Formula	Space group	System	Method	Remark	Result	expt.
rhombohedral MoTiK2O6	R3m	-	an optimally tuned hybrid (PBE-based)	-	short-range HFX fraction α_SR (tuned) 20.4 %; spread of the Wannier function used for tuning 1.24 Å²	-
β1-Ni3Si	-	at p = 3 GPa	PBEsol	doubtful	bulk resistivity at room temperature 34.5 μΩ·cm	Ni3Si (Pm-3m) at ambient pressure: resistivity = 93 μΩ cm (293 K)
hcp Mg	P63/mmc	-	r2SCAN	doubtful	⟨v_F⟩ 9.236 10⁵ m/s	-
orthorhombic YPbCl5	P212121	-	r²SCAN+rVV10	-	net spin moment 0.00 Bohr magnetons per atom	-